Computed values

cubic Laves phase NbBe₂ / DFT-r2SCAN / unit cell volume 278.6 Å³ / number of formula units Z 8